## Ba3GeTe4 (No. 31)
r2SCAN+rVV10 results
distance to the next valence band: 0.00 eV

## La4O4Se3 (No. 38)
r2SCAN meta-GGA results
distance to the next valence band: 0.00 eV

## AgPH2Se4 (No. 1)
r2SCAN meta-GGA results
distance to the next valence band: 0.11 eV

## Hf2PdPtSn2 (Pm)
r2SCAN meta-GGA results
distance to the next valence band: 0.00 eV